DFT results

1. A15 V₃Al: BEEF-vdW (remark: doubtful) cell volume V 111.1 Å³, number of atoms in the cell 8
2. C13H7F4N (P21): r2SCAN+rVV10 unit cell volume 501.0 Å³, number of formula units Z 2, volume per atom 10.02 Å³
3. PaNiSn (F4̄3m): r²SCAN unit cell volume 262.2 Å³, number of atoms in the cell 12
4. alpha-ThC₂ (C2/c): SCAN unit cell volume 186.7 Å³, number of formula units Z 4
5. Fe₅Au₄Ag (Imma): PBE volume of the conventional unit cell 604.8 Å³, number of formula units Z 4, volume per atom 15.12 Å³
6. LaAg2In (Fm-3m): r²SCAN unit cell volume (16 atoms) 373.4 Å³, volume per atom 23.34 Å³
7. CaLu₂ZrS₆ (C2/m): r²SCAN volume of the unit cell 496.4 Å³, number of atoms in the cell 20
8. LiCuCdSiSe₂S₂ (C2): r2SCAN+rVV10 cell volume 341.1 Å³, number of atoms in the cell 16